Computed values

Within HSE06, monoclinic Ga₄TiO₈ [C2/m, #12] is found to have a unit-cell volume of 289.9 Å³ and a number of formula units Z of 2.

Nb4V2Ge3C3 [C2/c] was studied in r²SCAN, where its unit-cell volume (48 atoms) equals 647.0 Å³ and its volume per atom equals 13.48 Å³.

Heusler Ni2HfAl [Fm-3m] was studied in B3LYP, where its unit-cell volume equals 228.3 Å³ and its number of formula units Z equals 4.

Within SevenNet-0 (machine-learned potential), tetragonal Ba₂TiPbO₆ [P4/mmm, #123] is found to have a unit-cell volume (Z = 1) of 147.6 Å³.

tetragonal ordered Ti₀.₅Zr₀.₅O₂ [P4̄m2, #115] was studied in PBEsol, where its unit-cell volume (6 atoms) equals 62.15 Å³.

rhombohedral Mo₄CoGaSe₂S₆ [R3m, #160] was studied in PET-OMat-S (machine-learned potential), where its unit-cell volume (hexagonal axes, 42 atoms) equals 761.4 Å³ and its volume per atom equals 18.13 Å³.

tetragonal BiSbO₄ (bismuth antimonate) [I4₁/a, #88] was studied in PBEsol, where its unit-cell volume equals 323.9 Å³ and its number of atoms in the cell equals 24.

LiCuF4 [I4/mcm] was studied in r²SCAN, where its unit-cell volume equals 250.6 Å³ and its number of atoms in the cell equals 24.

Within r²SCAN, hexagonal RbF (rubidium fluoride) [P6₃/mmc, #194] is found to have a unit-cell volume of 178.2 Å³ and a number of formula units Z of 4.

BaCuP [P-6m2] was studied in PBEsol, where its unit-cell volume equals 66.98 Å³ and its number of formula units Z equals 1.

CaGaAlSe2S2 [P21] was studied in r²SCAN, where its unit-cell volume equals 343.1 Å³ and its number of atoms in the cell equals 14.

Within optB88-vdW, YOs2Si2 [I4/mmm] is found to have a unit-cell volume of 168.4 Å³ and a number of atoms in the cell of 10.

InF3 [Pm-3m] was studied in r²SCAN, where its unit-cell volume (4 atoms) equals 71.22 Å³.

Within PET-OMAD-S (machine-learned potential), L12 Pt3Ge [Pm-3m] is found to have a unit-cell volume of 59.82 Å³, a number of formula units Z of 1 and a volume per atom of 14.95 Å³.

Within r²SCAN, monoclinic Ba₃Ag₂In₄ [C2/m, #12] is found to have a unit-cell volume (Z = 2) of 583.6 Å³.

trigonal CsLiSnBr₆ [P312, #149] was studied in r²SCAN, where its unit-cell volume equals 344.2 Å³, its number of formula units Z equals 1 and its volume per atom equals 38.25 Å³.

Within MACE-MPA-0 (machine-learned potential), tetragonal AuCu₅In₂ [I4/mmm, #139] is found to have a unit-cell volume (16 atoms) of 243.3 Å³ and a volume per atom of 15.20 Å³.

trigonal W₃Se₂S₄ [P3m1, #156] was studied in r²SCAN+rVV10, where its unit-cell volume equals 175.5 Å³, its number of formula units Z equals 1 and its volume per atom equals 19.50 Å³.

Within r²SCAN, Au3PO6 [Cmmm] is found to have a unit-cell volume of 259.1 Å³, a number of formula units Z of 2 and a volume per atom of 12.95 Å³.

Within PBEsol, cubic Hf₃MoC₄ [Pm3̄m, #221] is found to have a unit-cell volume of 92.88 Å³ and a number of formula units Z of 1.

rhombohedral GeSn₈C [R3m, #160] was studied in r²SCAN+rVV10, where its unit-cell volume (hexagonal axes) equals 891.4 Å³ and its number of atoms in the cell equals 30.

beta-strontium carbodiimide was studied in r²SCAN, where its unit-cell volume (hexagonal axes, Z = 3) equals 206.9 Å³.

rhombohedral LiRhS₂ [R3̄m, #166] was studied in r²SCAN, where its unit-cell volume (hexagonal axes, Z = 3) equals 190.8 Å³ and its volume per atom equals 15.90 Å³.

Within r²SCAN, antifluorite potassium monoxide is found to have a unit-cell volume of 257.9 Å³ and a number of formula units Z of 4.